1. Pt0.952Ir0.048S2 (space group P-3m1), random alloy: r2SCAN+rVV10 volume 18.2 Å³/atom